Simulation summary

tetragonal HfVGa (I4/mmm) was studied in DFT-r2SCAN, where its conventional cell volume (12 atoms) equals 204.8 Å³ and its volume per atom equals 17.07 Å³.
tetragonal Ba2ThF8 (I4/mmm) was studied in DFT-r2SCAN, where its cell volume V equals 452.3 Å³ and its number of formula units Z equals 2.
Within DFT-r2SCAN, monoclinic V2W5 (C2/m) is found to have a volume of the conventional unit cell of 212.1 Å³ and a number of formula units Z of 2.
Within DFT-PBEsol, rhombohedral LiIn2BiI6 (R3) is found to have a unit cell volume (hexagonal axes, Z = 3) of 1283 Å³ and a volume per atom of 42.77 Å³.
Within DFT-PBEsol, hexagonal Ni3InBi (P-6m2) is found to have a cell volume V of 79.99 Å³ and a number of atoms in the cell of 5.
Ti2SSeTe2 (P3m1) was studied in rVV10, where its cell volume equals 295.7 Å³ and its number of atoms in the cell equals 12.
Within DFT (LDA), D022 hafnium trialuminide (I4/mmm) is found to have a unit cell volume (Z = 2) of 132.0 Å³ and a volume per atom of 16.51 Å³.
Within DFT-PBEsol, rhombohedral CdVSb2 (R3m) is found to have a cell volume V (hexagonal axes) of 315.1 Å³ and a number of formula units Z of 3.
trigonal Ca2ZnF6 (P-3m1) was studied in DFT-HSE06, where its unit-cell volume equals 107.6 Å³ and its number of formula units Z equals 1.
orthorhombic CoNi2Si6 (Fmmm) was studied in DFT-PBEsol, where its cell volume V equals 458.3 Å³, its number of formula units Z equals 4 and its volume per atom equals 12.73 Å³.
Within r2SCAN+rVV10, monoclinic Sr5SnS6 (C2/m) is found to have a unit cell volume (Z = 2) of 644.6 Å³.
Within DFT (LDA), orthorhombic La3Ni (Pnma) is found to have a unit-cell volume of 432.0 Å³ and a number of atoms in the cell of 16.